Calculated properties

cubic RuIr₃ (Pm3̄m, #221) was studied in HSE, where its unit cell volume (Z = 1) equals 55.12 Å³.

rock salt lanthanum monotelluride (Fm3̄m, #225) was studied in r²SCAN, where its unit-cell volume (Z = 4) equals 274.0 Å³ and its volume per atom equals 34.25 Å³.

Hf5Pb2B8 (R-3m) was studied in r²SCAN, where its unit-cell volume (hexagonal axes, Z = 3) equals 594.0 Å³ and its volume per atom equals 13.20 Å³.

Within r²SCAN, monoclinic Li₃Tc₂O₆ (C2/m, #12) is found to have a volume of the conventional unit cell of 211.9 Å³, a number of atoms in the cell of 22 and a volume per atom of 9.630 Å³.

orthorhombic V₅Au (Cmmm, #65) was studied in r²SCAN, where its conventional cell volume (12 atoms) equals 165.9 Å³.

Within MACE-MPA-0 (machine-learned potential), hexagonal CrP (chromium phosphide) (P6₃/mmc, #194) is found to have a cell volume of 61.89 Å³ and a number of formula units Z of 2.

Within r2SCAN+rVV10, trigonal TiPI (P3m1, #156) is found to have a conventional cell volume (Z = 1) of 74.01 Å³.

Within r²SCAN, orthorhombic SnGeO₄ (Cmmm, #65) is found to have a cell volume of 128.6 Å³ and a number of formula units Z of 2.

Within r2SCAN+rVV10, monoclinic KMg₂BiSe (P2₁/m, #11) is found to have a volume of the conventional unit cell of 303.0 Å³ and a number of atoms in the cell of 10.

Within GGA-PBEsol, monoclinic CsRbPuO₂Br₄ (Cm, #8) is found to have a conventional cell volume of 555.6 Å³, a number of formula units Z of 2 and a volume per atom of 30.87 Å³.

tetragonal Ti₄WRh₃ (P4/mmm, #123) was studied in r²SCAN, where its conventional cell volume (Z = 1) equals 120.5 Å³.

hexagonal NaLiMg₂As₂ (P6₃mc, #186) was studied in r2SCAN+rVV10, where its unit-cell volume equals 244.8 Å³ and its number of formula units Z equals 2.

Within r²SCAN, Ti2ReCo2Be (P4/mmm) is found to have a unit cell volume of 75.42 Å³ and a number of atoms in the cell of 6.

hexagonal BaSb (P6̄2m, #189) was studied in PET-MAD-S 1.6 (machine-learned potential), where its conventional cell volume (Z = 6) equals 515.3 Å³.

Within r²SCAN, tetragonal K₅PtAgO₂ (P4/mmm, #123) is found to have a unit cell volume of 260.6 Å³ and a number of atoms in the cell of 9.

LaAuAsO (P4/nmm) was studied in r²SCAN, where its volume of the unit cell equals 156.2 Å³ and its number of atoms in the cell equals 8.